First-principles data

- cubic MgTe (magnesium telluride) in F-43m, no. 216: DFT-PBEsol conventional cell volume (Z = 4) 267.0 Å³
- orthorhombic LiZnCl3 in Cmc2_1, no. 36: DFT (LDA) conventional cell volume 397.7 Å³, number of formula units Z 4
- tetragonal BaN2 (barium pernitride) in I4/mmm, no. 139: PET-OMAD-S (machine-learned potential) conventional cell volume (6 atoms) 107.6 Å³
- monoclinic SbSe2 in C2/m, no. 12: r²SCAN+D3(BJ) conventional cell volume (Z = 4) 339.9 Å³
- tetragonal Cr2Pt3 in I4/mmm, no. 139: OFR2 (remark: doubtful) conventional cell volume 136.2 Å³, number of formula units Z 2
- orthorhombic Zn4SeS3 in Amm2, no. 38: DFT (r2SCAN) conventional cell volume 341.8 Å³, number of atoms in the cell 16
- corundum-type indium sesquioxide in R-3c, no. 167: DFT (r2SCAN) conventional cell volume (hexagonal axes) 382.5 Å³, number of atoms in the cell 30
- tetragonal MnGaSi in I4/mmm, no. 139: DFT (LDA) conventional cell volume (12 atoms) 153.6 Å³
- zinc-blende SiGe in F-43m: DFT (LDA) conventional cell volume 164.7 Å³, number of formula units Z 4
- tetragonal CdGe4Te5 in I4/mmm, no. 139: DFT (r2SCAN) conventional cell volume (Z = 2) 538.0 Å³
- triclinic K3NiO2(O2) in P-1, no. 2: r²SCAN+U conventional cell volume (16 atoms) 268.3 Å³
- tetragonal Ba3Ca3InBiO2 in P-4m2, no. 115: LAK conventional cell volume (10 atoms) 293.9 Å³
- Ag2CdGeSe3Te in Cm: DFT (LDA) conventional cell volume (Z = 2) 418.7 Å³, volume per atom 26.17 Å³
- Ca2GaIO6 in R3: SevenNet-0 (machine-learned potential) conventional cell volume (hexagonal axes, 30 atoms) 459.7 Å³
- rhombohedral ScYAl2O6 in R32, no. 155: DFT-PBE conventional cell volume (hexagonal axes, Z = 3) 300.9 Å³, volume per atom 10.03 Å³
- HoAgZn2 in Fm-3m: DFT-PBEsol conventional cell volume 279.4 Å³, number of atoms in the cell 16